DFT results

1. monoclinic ZrO2 [P21/c], C on O's site next to F on O's site: HSE (remark: C_O–F_O(+7) may not be converged; C_O(+6) may not be converged) binding energy (positive if they attract) (Fermi level at the host's own trapped hole's level) -0.63 eV